Compound	Space group	Functional	Remark	Result
RbOs2O6 beta-pyrochlore	-	PET-MAD-S 1.6 (machine-learned potential)	-	volume of the unit cell (72 atoms) 1032 Å³
tetragonal Hf2SnSiO8	I-4m2, no. 119	DFT (PBE)	-	cell volume (24 atoms) 289.3 Å³; volume per atom 12.05 Å³
Y5AsTe4	I4/mmm	r2SCAN+rVV10	-	cell volume V 561.4 Å³; number of atoms in the cell 20
rhombohedral AuScSSe	R3m, no. 160	SevenNet-l3i5 (machine-learned potential)	doubtful: it relaxed to a cell whose proportions differ from the given one's by over 8%	unit cell volume (hexagonal axes) 297.9 Å³; number of formula units Z 3; volume per atom 24.83 Å³